Simulation summary

K2Cu2PuSe4 (space group C2/m)
functional: r2SCAN+rVV10
mean Bader atomic volume of potassium: 21.0 Å3
mean Bader atomic volume of copper: 14.1 Å3
mean Bader atomic volume of plutonium: 19.7 Å3
mean Bader atomic volume of selenium: 32.5 Å3